## δ-TiH₂ [Fm3̄m, no. 225]
r2SCAN+D4 results
volume of the conventional unit cell (12 atoms): 84.60 Å³
volume per atom: 7.050 Å³